Simulation summary

Crystal & Space group & Method & Remark & Result \\
\hline
Ga2BiSb & P-4m2 & DFT-r2SCAN & - & unit cell volume (4 atoms) 121.6 Å³ \\
corundum-type Mg4Ta2O9 & P-3c1 & DFT-r2SCAN & - & volume of the conventional unit cell 321.9 Å³; number of atoms in the cell 30 \\
RbLi2AsBr6 & R-3 & DFT-r2SCAN & - & conventional cell volume (hexagonal axes) 978.3 Å³; number of atoms in the cell 30 \\
Pb2MnO3 & Immm & HSEsol & not the ground state & conventional cell volume 181.7 Å³; number of atoms in the cell 12 \\